Calculated properties

| Compound | Symmetry | Theory | Remark | Result |
|---|---|---|---|---|
| NbPtGa | F-43m | DFT-PBEsol | - | VRH Poisson's ratio 0.327; speed of sound (longitudinal, polycrystalline) 5.038 km/s; S-wave velocity of the polycrystalline material 2.554 km/s; Debye temperature (elastic) 325.7 K |
| BaCaHgF6 | Imm2 | DFT-PBEsol | - | static dielectric constant 10.8 |
| ZnGa2O4(100) (Fd-3m) on AuI(001) (P4_2/ncm) | - | r2SCAN+rVV10 | - | shortest nearest-neighbor distance across the interface 3.12 Å |
| amorphous Zn0.69W0.19Sn0.12O1.5 | - | r2SCAN+rVV10 | a learned potential made the glass; this method failed its lab check; its conductivities tend to be low | Allen–Feldman κ at 600 K 0.767 W/m-K |
| C13H17BrO3 | P21 | r2SCAN+rVV10 | - | electron DOS effective mass 8.4 m_0; Nc at 300 K 6.1e+20 cm⁻³; gap to the next-higher conduction band 0.00 eV; mh 4.2 m_0; hole DOS effective mass 3.3 m_0; valence-band effective DOS at 300 K 1.5e+20 cm⁻³ |
| YRuPtSi2 | I-4m2 | DFT-r2SCAN | - | volume-normalised absorption cross-section of a small spherical particle in water over 400–700 nm 19 μm²/μm³; volume-normalised absorption cross-section of a small spherical particle in water over 700–1350 nm 5.2 μm²/μm³ |
| Ti4W | P2_1/m | DFT-r2SCAN | - | computed VBM–CBM gap 0.00 eV |
| P4/mbm Ta3B2(100) on Fm-3m Cu(100), fit 4 | - | r2SCAN+rVV10 | - | separation work 4.37 J/m²; shortest nearest-neighbor distance across the interface 2.01 Å; contact potential difference V_CPD -0.854 eV |